GFN1-xTB (tight binding) predicts that GeSiC<sub>2</sub> [P-4m2] (-2% (100) biaxial strain) has a total energy per atom referenced to zero strain of 12.65 meV per atom and a half-trace of the in-plane stress tensor (compression negative) of -8.821 GPa. r²SCAN gives Rh<sub>2</sub>BaSi<sub>2</sub> [I4/mmm] a cell volume per atom of 20.6 Å³ per atom.